At the r2SCAN meta-GGA level, FeErC2 in Amm2 shows a K0 of 163 GPa.
At the r2SCAN meta-GGA level, Zr4ScS8 in R-3m shows a K0 of 66 GPa.